Simulation summary

compound; space group; functional; formation energy per atom [eV per atom]
RbAlMo2O8; P-3; r²SCAN; -2.44
Na2SrNiF6; P21/c; r²SCAN; -3.07
CaBe₂N₂; P3̄m1; HSE06; -1.06
NbW3; Pm-3m; PET-MAD-S 1.6 (machine-learned potential); 0.55
Mn7Rh3; I41md; r²SCAN; -0.32
VCuBe₄; F4̄3m; r²SCAN; -0.04
K₂BaSnTe₄; I4̄2m; r²SCAN+rVV10; -1.16
TaVC; P3m1; r²SCAN; -0.61